Formula & Space group & Functional & Remark & Enthalpy of formation [eV atom⁻¹] & experimental value \\
\hline
Rb2USi4O12 & P-1 & DFT-r2SCAN & - & -3.00 & - \\
Al$_{3}$Te$_{5}$ & P2$_{1}$/c & DFT-r2SCAN & - & -0.49 & - \\
Ca$_{3}$NaO$_{6}$Ta & R-3c & DFT-r2SCAN & - & -3.07 & - \\
B$_{2}$C$_{2}$Cd & Pnnm & DFT-PBEsol & - & 0.30 & - \\
ScHf2Sn & Cmcm & DFT-r2SCAN & - & -0.30 & - \\
BP & P-6m2 & MS2 & - & 1.01 & BP (phase not stated): formation enthalpy = -0.598 eV/atom (298 K, crystalline, fluorine bomb calorimetry) \\
In2AlGaP2Sb2 & Pm & DFT-HSE06 & - & -0.29 & - \\
CrGaMnNi & F-43m & DFT-r2SCAN & - & -0.22 & - \\
Bi$_{2}$NaPaS$_{6}$ & R3 & r²SCAN+rVV10 & - & -1.05 & - \\
O$_{9}$Sr$_{6}$Y$_{2}$ & P-3m1 & r²SCAN+rVV10 & - & -3.29 & - \\
Cu$_{3}$Ge & Pm-3m & DFT-HSE06 & - & 0.00 & - \\
ordered Cd$_{0.4}$Hg$_{0.6}$S$_{0.6}$Se$_{0.4}$ & Imm2 & SOGGA & doubtful: it includes the strain energy of another functional's geometry & -0.31 & - \\
Cl$_{8}$Na$_{2}$Sr$_{3}$ & C2/m & r²SCAN+rVV10 & - & -2.58 & - \\
AgHf$_{2}$Zr & P4/mmm & DFT-r2SCAN & - & -0.02 & - \\
F$_{7}$Fe$_{3}$O & Cc & r²SCAN+U & - & -2.35 & - \\
AsFeTa & F-43m & DFT-r2SCAN & - & -0.37 & - \\